DFT results

Compound; Symmetry; Functional; Optical constant k of the film at 248 nm; Real part of the film's complex refractive index at 248 nm
cubic SnBaO3; -; r2SCAN with the gap of HSE06, with independent particles; 0.18; 2.14
tetragonal Ni2Mn; I41/amd, No. 141; r2SCAN, with independent particles; 2.29; 1.54